Computed values

crystal; symmetry; case; method; remark; result
Au₈Al₂Si; Immm; -; r2SCAN; -; resistivity times mean free path along worst axis 17.3 ×10⁻¹⁶ Ω m²
Au₄GaSb; P1̄; -; r2SCAN; -; "elastic constant (C44) 28.8 GPa; elastic constant (C55) 19.8 GPa; elastic constant (C66) 13.4 GPa; elastic constant (C14) -0.5 GPa; elastic constant (C15) 11.5 GPa; elastic constant (C16) 3.5 GPa"
Cs2Os2OF10; P2/c; -; r2SCAN; -; net moment 0.00 μB per atom
BeRh₂O₄; Pnma; -; r2SCAN; -; net moment 0.00 μB per atom
LiSrLa₃FeO₈; Amm2; -; HSE06; -; "sizes of the largest moments within atomic spheres (Fe) 3.15 μB; sizes of the largest moments within atomic spheres (O) 0.14 μB"
Ag3AuSe2; I4132; Sm on Ag's site, in the growth that favours it most; r²SCAN with HSE06 band edges; further charges may be stable; "formation energy with Fermi level at valence band top (charge +2) 0.33 eV; formation energy with Fermi level at valence band top (charge +1) 1.19 eV; formation energy with Fermi level at valence band top (charge 0) 2.07 eV"
chalcopyrite CdGeP₂; I4̄2d; H interstitial, in the growth that favours it most; r²SCAN with HSE06 band edges; further charges may be stable; formation energy with Fermi level in mid gap 1.48 eV
pyrochlore Cd₂Ru₂O₇; -; -; r2SCAN; -; "gain of a spin spiral over the lowest collinear order 0.0 meV per magnetic atom; twist of the spin spiral 0 ° per nm; angle from collinear of the spiral's nearest spins that turn 0.00 °"
Ni2ScTe3; P21/m; -; HSE06; -; calculated band gap 0.00 eV
β-Nb₃Br₈; -; -; vdW-DF3-opt2; -; energy of formation -0.97 eV per atom
SrNi2F8; C2; -; r²SCAN+U; -; "effective density of valence states at 300 K 9.8e+19 per cm³; distance to the next valence band of its spin 0.51 eV; distance to the valence top of the other spin 0.43 eV"
Sc₄CoNi₂; I4/mmm; no spin; r2SCAN; -; energy of formation -0.32 eV per atom